[PET-OMAD-S (machine-learned potential)] SnAgYTe3 [P2_1/m]: cell volume (Z = 2) = 350.0 Å³, volume per atom = 29.17 Å³
[r²SCAN] Co12Mn2MoV [Imm2] (remark: doubtful: the cells may be in different spin or electronic states, so their differences needn't come from the stated change): volume of the conventional unit cell (32 atoms) = 363.7 Å³, volume per atom = 11.36 Å³
[LDA] Mo2Nb [Fd-3m]: unit cell volume = 396.2 Å³, number of atoms in the cell = 24, volume per atom = 16.51 Å³
[r²SCAN] HgMg3Te4 [P-43m]: unit-cell volume = 273.4 Å³, number of formula units Z = 1
[r²SCAN+rVV10] Cu3CaSiGe3O12 [R-3]: volume of the unit cell (hexagonal axes) = 544.3 Å³, number of formula units Z = 3
[PET-OMAD-S (machine-learned potential)] Au2RbCs [P4/mmm]: volume of the unit cell (4 atoms) = 137.3 Å³
[PBEsol] ScCs3Br6 [Fm-3m]: volume of the unit cell (Z = 4) = 1677 Å³
[r²SCAN] GaMn4Cr [C2/m]: volume of the unit cell (Z = 2) = 174.8 Å³
[PBE] TiMn3O6 [R3]: unit-cell volume (hexagonal axes, 30 atoms) = 314.4 Å³
[r²SCAN+D3(BJ)] C2H9N5O7 [P-1]: unit-cell volume = 379.1 Å³, number of formula units Z = 2
[PET-OMat-S (machine-learned potential)] AlIn2AsSb2 [P3m1]: cell volume V (6 atoms) = 191.9 Å³, volume per atom = 31.98 Å³
[r²SCAN+SOC] Sn8AuAg [C222]: conventional cell volume = 511.5 Å³, number of formula units Z = 2
[LDA] ZnMgO2 [R-3m]: volume of the conventional unit cell (hexagonal axes) = 109.9 Å³, number of formula units Z = 3
[PBEsol] Ta2RhAlO8 [Imm2]: unit-cell volume = 256.7 Å³, number of formula units Z = 2
[r²SCAN+rVV10] In3CaSe4 [Pm-3m]: unit cell volume = 201.2 Å³, number of atoms in the cell = 8
[LDA] InGaS2 [P-6m2]: cell volume = 182.7 Å³, number of atoms in the cell = 8
[PBEsol] VTiGe2Si2 [F222]: volume of the unit cell = 336.5 Å³, number of atoms in the cell = 24
[PET-OMat-S (machine-learned potential)] In2Au2Co [P3m1]: unit cell volume = 98.22 Å³, number of formula units Z = 1
[r²SCAN] Cu7Co5 [Cmmm]: cell volume V (24 atoms) = 270.6 Å³
[SCAN] CeAl2 [Fd-3m]: unit cell volume (24 atoms) = 500.2 Å³
[HSE06+D3] ZnSrTe2 [I-42d]: volume of the unit cell = 488.8 Å³, number of atoms in the cell = 16, volume per atom = 30.55 Å³
[LDA] Ga6As3PN2 [P1]: unit cell volume = 209.4 Å³, number of atoms in the cell = 12, volume per atom = 17.45 Å³
[r²SCAN] Ag3HF2 [P-3m1]: conventional cell volume (Z = 1) = 77.65 Å³
[vdW-DF3-opt1] PbIn2GeI4Br2 [Cm]: unit cell volume (20 atoms) = 724.6 Å³, volume per atom = 36.23 Å³